DFT results

Compound  Space group  Theory  net magnetization [T]  Spin polarization at the Fermi level [%]
Zr-Co-Ni-Ga compound ZrCoNiGa  #216  r²SCAN  0.41  86